Calculated properties

According to r²SCAN+rVV10, Cd(0001) bonded to HfO2(001) (tetragonal zirconia structure) (remark: this method failed a lab check: a work of adhesion's change between two substrates) has a W_sep of 0.490 J/m^2, a W_ad (capped at 2γ_metal) of 0.490 J/m^2 and a contact angle θ of 86.2 degrees. According to r²SCAN with HSE06 band edges, Fe on Zr's site in ZrO2 in P42/nmc (in the growth that favours it most) (remark: further charges may be stable) has a formation energy in the +2 charge state with the Fermi level at the valence band maximum of 0.12 eV and a formation energy in the -1 charge state with the Fermi level at the valence band maximum of 3.55 eV.